Calculated properties

compound & symmetry & system & theory & remark & result & measured \\
\hline
RhMgBa3O6 & No. 167 & - & PBEsol+U & - & ε_∞ 6.00; phonon contribution to the static permittivity 10.2; optical index n 2.45; birefringence magnitude 0.292; below-gap reflectance 0.176; electronic polarizability α_e 24.4 Å³ per formula unit & - \\
Ga2FeZr6 & No. 189 & - & r2SCAN meta-GGA & - & 1D u_rms(Zr) at 298 K 0.083 angstrom; 1D u_rms(Fe) at 298 K 0.090 angstrom; 1D u_rms(Ga) at 298 K 0.095 angstrom & - \\
Cs2SnP2Se6 & P21/c & - & r2SCAN+rVV10 & - & hull distance 0.0 meV atom⁻¹; cohesive energy 3.29 eV/atom; theoretical density 4.22 g/cm³; E_form (SOC) -0.716 eV/atom & Cs2SnP2Se6 (monoclinic): density 4.277 g/cm³ (100 K, calculated from X-ray cell) \\
H-type La2Si2O7 & P-1 & +1.5% uniaxial strain along [010] & PET-MAD-S 1.6 (machine-learned potential) & - & strain energy E_s 1.243 meV atom⁻¹; longitudinal stress in uniaxial tension (+) or compression (−) 1.980 GPa & - \\
ZrIn2Se3 & No. 11 & +1.2% biaxial strain in the (010) plane & HLE16 & - & theoretical E_g^dir 0.247 eV & - \\
InHf7 & No. 65 & at 3 GPa & DFT (PBEsol) & - & atomic volume 20.8 A^3/atom & - \\
RhHgRbCl6 & No. 149 & - & r2SCAN+rVV10 & - & atomic volume 29.3 A^3/atom & - \\
cinnabar-type HgSe & P3221 & Co on Hg's site & r2SCAN+rVV10 with HSE06 band edges & further charges may be stable & (+/0) donor level above the valence band 0.15 eV; (+/0) donor level below the conduction band 1.28 eV; (0/-) acceptor level above the valence band 1.38 eV; (0/-) acceptor level below the conduction band 0.04 eV & - \\
Nb2LuK3O8 & No. 164 & - & SevenNet-0 (machine-learned potential) & - & lowest ω_opt(Γ) (< 0 if imaginary) -44.76 1/cm & - \\
Ca3N & No. 167 & - & r2SCAN meta-GGA & - & formation energy per atom -0.53 eV/atom & - \\
Rb2MoI6O18 & No. 148 & - & r2SCAN shifted to the HSE06 gap & - & theoretical offset of the absorption onset above the band gap 0.72 eV; threshold energy for direct absorption of 10 per micrometer 2.97 eV; direct optical absorption coefficient α at λ = 589 nm 0.00 per μm; ideal solar cell efficiency η (thickness L = 0.5 μm, direct absorption) 5.5 % & - \\
hexagonal Zn (0001) on top of cubic ScPtSb (110) & - & - & r2SCAN+rVV10 & - & smallest cross-interface atomic separation 2.75 angstrom; interface dipole (ID) 0.22 eV & - \\
Al2DySi2 & No. 164 & - & r2SCAN meta-GGA & - & 11 component of the elastic stiffness tensor in Voigt notation 142 GPa; 12 component of the elastic stiffness tensor in Voigt notation 52.9 GPa; 13 component of the elastic stiffness tensor in Voigt notation 58.1 GPa; 33 component of the elastic stiffness tensor in Voigt notation 142 GPa; 44 component of the elastic stiffness tensor in Voigt notation 59.6 GPa; 14 component of the elastic stiffness tensor in Voigt notation 16.9 GPa & - \\
C11H11BrN2O2 & No. 4 & - & r2SCAN meta-GGA & - & r2SCAN E_g w/o SOC 1.70 eV & - \\
NiFrO2 & No. 12 & - & r2SCAN+U shifted to the HSE06 gap & - & long-wavelength limit of the optical refractive index n_∞ 1.92; ε_∞ 3.67; real part of the complex refractive index at 589 nm 2.03; Δn(λ → ∞) 0.505; optical birefringence at 589 nm 0.689; Abbe number (ν_d) 8.3 & - \\
MnIrFe4Si2 & No. 115 & - & r2SCAN meta-GGA & - & total magnetic moment per atom 1.51 μB per atom & - \\